First-principles data

[r2SCAN meta-GGA] Ac₂RhSi₃ (Fmmm): cell volume per atom = 23.5 Å³/atom
[HSE06 hybrid DFT] ZrTi₆Ge₄ (R-3m), (0001) slab, t_film = 14.0 Å: WF = 4.60 eV
[r²SCAN+U] Y₃CoO₆ (Cmc2₁): ρ_calc = 5.28 g/cm³
[r2SCAN meta-GGA] GaIrS (Pmn2₁): highest polar LO phonon frequency = 419 cm-1
[r²SCAN+rVV10] Ac₃SiO₂N₃ (P-1), non-spin-polarized: ρ_calc = 9.20 g/cm³, cohesive energy Ec = 6.36 eV/atom
[r²SCAN shifted to the HSE06 gap] SnGeO₄ (Cmmm): refractive index along the a axis at 589 nm = 1.95, nb(589 nm) = 1.95, refractive index for 589 nm light polarised parallel to the c-axis = 2.03
[r2SCAN meta-GGA] Ag2PdO2 (C2/m): occupation n_4d per Ag atom = 9.8, Ag 4d-band center vs. VBM (occupied states) = -3.28 eV, occupation n_4d per Pd atom = 8.5, Pd 4d-band center vs. VBM (occupied states) = -2.99 eV, occupation n_2p per O atom = 5.0, O 2p-band center vs. VBM (occupied states) = -3.73 eV
[HSE06 hybrid DFT] Ga₂AlAs₃ (C222): computed direct gap Eg,dir = 1.782 eV
[HSE06 hybrid DFT] Na₂TiSb₂Se₆ (C2/m): computed E_gap = 0.87 eV
[r2SCAN meta-GGA] Ti₂TaAu (P4/mmm): imaginary part of the dielectric constant due to interband transitions at 3 eV = 15, imaginary part of the dielectric constant due to interband transitions at 5 eV = 8.5
[r²SCAN with HSE06 band edges] In₂AlN₃ (Cmc2₁), point defect N(In): (2+/0) charge transition level above the VBM = 1.04 eV, (2+/0) charge transition level below the CBM = 1.02 eV
[r2SCAN meta-GGA] Ba₈PtAg₂ (C2/m): average Bader volume of Ba = 49.3 Å^3, average Bader volume of Pt = 50.3 Å^3, average Bader volume of Ag = 56.1 Å^3
[DFT (PBEsol)] ScHf₂Ni₉ (R-3m), (02-21) slab, non-spin-polarized: WF = 4.43 eV
[r2SCAN meta-GGA] Mg13Ir3 (R-3c), (01-12) surface, ending in half a plane of Mg over 2 Mg: WF = 3.16 eV
[HSE06 hybrid DFT] Nb₂MoAl (Ama2): cell volume per atom = 16.4 Å³/atom
[r2SCAN meta-GGA] V₂MnIr₃ (Cmmm): reflectivity (450 nm) = 64 %, reflectivity (550 nm) = 63 %, reflectivity (633 nm) = 62 %, reflectivity (650 nm) = 62 %
[HSE06 hybrid DFT] RbInS₂ (C2/c), (111) slab, In termination above 2 Rb, from the bulk band edges: surface ionization energy = 5.33 eV
[r2SCAN meta-GGA] α-Al₂O₃, Cuᵢ-La(Al) (remark: La_Al–Cu_i(+4) may not be converged): (4+/3+) charge transition level above the VBM = -0.58 eV
[r2SCAN meta-GGA] BaP₂O₆ (P2₁2₁2₁), (001) slab, O termination above O and P: out-of-plane displacement of outer oxygen atoms (positive away from the slab centre) = -0.21 Å
[r²SCAN+U] Mn₆Fe₁₇O₃₂ (P-1): formation energy from the elements = -1.74 eV/atom
[r²SCAN with spin–orbit coupling] Ag₂TiO₃ (C2/c), electron transport: (PF/τ)_max (300 K) = 6.7 ×10¹⁰ W/(m K² s), (PF/τ)_max (600 K) = 15 ×10¹⁰ W/(m K² s), (PF/τ)_max (900 K) = 21 ×10¹⁰ W/(m K² s)
[r2SCAN meta-GGA] C40 NbGe₂, dilute Ga impurity (remark: it replaces Ge): ΔH_sol at saturation = -0.07 eV, ΔV = 0.2 Å³ per solute atom
[r²SCAN+rVV10] La₈GeSe₃S₄ (R-3m): bare conduction-electron plasma energy Ep = 3.26 eV, lowest bare plasma energy over all polarisations = 3.02 eV, ħω of the lowest plasmon = 11.75 eV, αs (opaque sample) = 52 %, T_vis of a 10 nm film = 64 %, spectral width of the indefinite-permittivity range = 0.00 eV
[r2SCAN meta-GGA] ScRu₂B₂ (Fddd): ρ_calc = 6.66 g/cm³, energy above the lowest-energy combination of other phases = 177 meV/atom, cohesive energy Ec = 6.32 eV/atom, DOS at EF = 0.23 per eV per atom